Calculations on LiAcMgN2 in No. 10 with r2SCAN yield an atomic volume of 14.9 Å³/atom.
Calculations on SrCaGa4O8 in No. 44 with r2SCAN yield a band gap pressure coefficient of 23.6 meV/GPa, a theoretical derivative of the band gap with respect to ln V of -2.17 eV, a theoretical volume deformation potential of the minimum direct band gap of -2.15 eV and a bulk modulus (K) of 91.9 GPa.
Calculations on Sn2Sb2O5 in No. 20 with r2SCAN yield a magnetic moment per atom of 0.00 μB per atom.
Calculations on antiperovskite Fe3SnC in Pm-3m with r2SCAN yield a plasma frequency ω_p of 2.10 eV, a root mean square (RMS) electron velocity on the Fermi surface of 2.18 ×10⁵ m/s and a product of resistivity and mean free path of 26.5 ×10⁻¹⁶ Ω m².
With PBEsol, we obtain for D019 Ti3Al(10-10) surface (9.9 Å thick film) a work function φ of 3.49 eV.
With HSE06, we obtain for Na3BiO4 in P2/c a Heyd–Scuseria–Ernzerhof (HSE06) bulk modulus B of 66 GPa, a modulus of rigidity from HSE06 of 43 GPa and a Young's modulus calculated with HSE06 of 106 GPa.
Calculations on MgZr2Ag(101) surface in No. 99 (top layer Ag, then Mg and, on the other side, top layer Zr, then Zr and Mg) with r2SCAN yield a surface energy γ̄ (mean of top and bottom surfaces) of 1.57 J m-2 and a mean surface stress (f_xx + f_yy)/2 (tension positive) of 1.5 N/m.
Calculations on KCu3Te2 in No. 12 with HSE06 + spin-orbit coupling yield an undoped thermopower S at 900 K with relaxation time inversely proportional to the DOS of -540 μV/K.
With r2SCAN, we obtain for SrMgPd2Al in No. 119 a Mg–Pd nearest-neighbor distance of 2.60 Å, a Pd–Al nearest-neighbor distance of 2.60 Å and a Sr–Pd nearest-neighbor distance of 3.33 Å.
With r2SCAN, we obtain for ZrSb4O12 in No. 139 an elastic stiffness C11 of 331 GPa, an elastic stiffness C12 of 99.8 GPa, an elastic stiffness C13 of 47.1 GPa, an elastic stiffness C33 of 419 GPa, an elastic stiffness C44 of 85.7 GPa and an elastic stiffness C66 of 88.1 GPa.
Calculations on ZnSb2O4(100) surface in No. 135 with r²SCAN+rVV10 yield a surface energy of 0.59 J m-2.
With r²SCAN + spin-orbit coupling, we obtain for holes in C10H6CaN4O4 in No. 141 (remark: The holes are so heavy that they may hop rather than move in bands, which the calculation assumes) a 900 K Seebeck coefficient when doped to 1e+18 carriers per cubic centimeter of 817 μV/K, a 900 K Seebeck coefficient when doped to 1e+19 carriers per cubic centimeter of 618 μV/K, a 900 K Seebeck coefficient when doped to 1e+20 carriers per cubic centimeter of 420 μV/K and a 900 K Seebeck coefficient when doped to 1e+21 carriers per cubic centimeter of 218 μV/K.
With vdW-DF2, we obtain for Sb4Se4TeS in No. 10 a lowest q = 0 optical phonon frequency ν_opt (minus sign if imaginary) of -57.91 cm-1.
With r2SCAN, we obtain for La4YGa5 in No. 123 an electron occupation of the 5d subshell per lanthanum atom of 2.2, a barycentre of the filled part of the La 5d band referenced to the Fermi energy of -1.91 eV, an electron occupation of the 4f subshell per lanthanum atom of 0.2, a barycentre of the filled part of the La 4f band referenced to the Fermi energy of -1.02 eV, an electron occupation of the 4d subshell per yttrium atom of 2.0 and a barycentre of the filled part of the Y 4d band referenced to the Fermi energy of -2.17 eV.
With r2SCAN, we obtain for Pd4AuHgAs in P4/mmm an atomic volume of 16.7 Å³/atom.
Calculations on zircon (ZrSiO4) (temperature: 300) with r2SCAN yield a largest principal value of the r2SCAN BTE lattice thermal conductivity tensor at 300 K of 23.74 W m-1 K-1, a κ_L (avg., isotopically pure, 300 K, r2SCAN-BTE) of 21.42 W m-1 K-1, a proportion of heat-carrying phonon scattering due to four-phonon interactions in an r2SCAN BTE calculation at 300 K of 4.0 %, a κ-weighted median phonon MFP (r2SCAN, BTE, 300 K) of 52.5 nm, a r2SCAN phonon thermal conductivity in the a direction at 300 K from Boltzmann transport theory of 19.65 W m-1 K-1 and a component of the lattice thermal conductivity tensor along b at 300 K (DFT-r2SCAN, BTE) of 19.65 W m-1 K-1. When ZrSiO4 (I41/amd) is measured, the thermal conductivity is 0.0401 W/(cm K) (zircon, single crystal, in the basal plane, 318.7 K, natural crystal with some impurity).